Computed values

r2SCAN run on tetragonal MgRu3Sc4 (P4/mmm, tetragonal) finished: unit cell volume (8 atoms) = 140.1 Å³, volume per atom = 17.51 Å³
r2SCAN run on cubic O16Si5Tl12 (I-43m, cubic) finished: unit cell volume = 1236 Å³, number of atoms in the cell = 66
r2SCAN run on tetragonal Ca2LaMg3 (P4/mmm, tetragonal) finished: unit cell volume (Z = 1) = 189.0 Å³
PBEsol run on orthorhombic ordered GeS0.25Se0.75 (Cmmm, orthorhombic) finished: unit cell volume (16 atoms) = 333.1 Å³, volume per atom = 20.82 Å³
GFN1-xTB (tight binding) run on monoclinic AsB3P2 (Cm, monoclinic) finished: unit cell volume (24 atoms) = 296.2 Å³
r2SCAN run on orthorhombic CuNSc3 (Imma, orthorhombic) finished: unit cell volume (Z = 4) = 325.2 Å³
PBEsol run on perovskite KO3Ta finished: unit cell volume (Z = 1) = 63.53 Å³, volume per atom = 12.71 Å³
LDA run on Mg3ICl5 (P31m) finished: unit cell volume (Z = 1) = 211.3 Å³
r2SCAN run on orthorhombic B3CNb5 (Cmcm, orthorhombic) finished: unit cell volume = 443.9 Å³, number of atoms in the cell = 36, volume per atom = 12.33 Å³
r2SCAN run on rhombohedral Al2HfO6Sr (R32, rhombohedral) finished: unit cell volume (hexagonal axes, Z = 3) = 304.7 Å³
revPBE+D3 run on orthorhombic Ba4O10Ru3 (Cmce, orthorhombic) finished: unit cell volume = 1004 Å³, number of formula units Z = 4
RPBE run on tetragonal O6Pb2SnTi (P4/mmm, tetragonal) finished: unit cell volume = 135.8 Å³, number of formula units Z = 1